Calculated properties

SrPdH6 [R-3m, rhombohedral], lattice parameters set to SrNiH6 values
functional: HSE06+BSE
n at 589 nm including e–h interaction: 2.928

SnGeSi2O8 [Immm, orthorhombic]
functional: HSE06+BSE
n at 589 nm including e–h interaction: 1.895

InScO3 [R3c, rhombohedral]
functional: G0W0+BSE
n at 589 nm including e–h interaction: 2.209